First-principles data

When Cu4In3Bi (C2/m) is calculated with r2SCAN+SOC (remark: doubtful: it includes the strain energy of another functional's geometry), the ΔH$_f$ is 0.05 eV atom⁻¹.
When orthorhombic TiRu$_2$AgAl$_2$ (Cmmm) is calculated with PET-OMat-S (machine-learned potential), the ΔH$_f$ is -0.47 eV atom⁻¹.
When tetragonal V$_2$WAl (P4/mmm) is calculated with DFT (r2SCAN), the ΔH$_f$ is -0.18 eV atom⁻¹.
When antiperovskite Fe$_3$SnC is calculated with DFT (r2SCAN), the ΔH$_f$ is 0.17 eV atom⁻¹.